Simulation summary

r²SCAN+rVV10 predicts that InFrP₂S₇ (C2, #5) has a shortest P–S bond length of 2.02 Å, a shortest In–S bond length of 2.60 Å and a shortest Fr–S bond length of 3.58 Å.

r²SCAN+rVV10 predicts that C₁₉H₁₇N₃ (P1̄, #2) has a shortest C–H bond length of 1.08 Å, a shortest C–N bond length of 1.30 Å, a smallest nitrogen–nitrogen separation d_min of 1.36 Å and a smallest carbon–carbon separation d_min of 1.38 Å.